Formula; Symmetry; Functional; Remark; Result
Mg3Ni2In7; No. 65; DFT-r2SCAN; -; "unscreened plasma energy of the conduction electrons 6.25 eV; minimum unscreened plasma energy over polarizations 5.80 eV; lowest volume plasmon energy Ep 11.75 eV; quasi-static Q_LSPR (−ε1/ε2) at 633 nm 0.79; total solar absorptance of an opaque surface 23 %; daylight transmittance of a 10 nm film 19 %"
LaPtAu4; No. 160; DFT-r2SCAN; -; "Au 5d electron count per atom (filled states) 9.7; occupied Au 5d band center relative to the Fermi level -4.75 eV"
Rb2AcNpSe4; No. 10; r2SCAN+rVV10; -; "average Bader charge of Rb 0.79 e; average Bader charge of Ac 1.99 e; average Bader charge of Np 1.82 e; average Bader charge of Se -1.35 e"
KCoIrS3; No. 11; DFT-r2SCAN; -; CBM effective mass 12.00 mₑ
BaCu2GeSeS3; P1; DFT-r2SCAN; -; "average Bader charge of Ba 1.53 e; average Bader charge of Cu 0.40 e; average Bader charge of Ge 1.31 e; average Bader charge of Se -0.81 e; average Bader charge of S -0.95 e"
InCrTe4; C2/m; DFT-HSE06; -; computed energy gap 0.00 eV
NiSnBi; No. 166; r2SCAN+rVV10; -; "Ni-site Vzz 0.64 ×10²¹ V/m²; EFG asymmetry (Ni) 0.00; abs(CQ) for Ni 2.52 MHz; frequency of the uppermost Ni NQR line 1.26 MHz; Sn-site Vzz 7.40 ×10²¹ V/m²; EFG asymmetry (Sn) 0.00"
HfO2(010) (Pbca)/fcc Cu(100) stack; -; r2SCAN+rVV10; this method missed its lab check; "film material's bulk static relative permittivity normal to the interface 22.4; bulk-crystal electronic permittivity of the film material in the film's out-of-plane direction 4.88"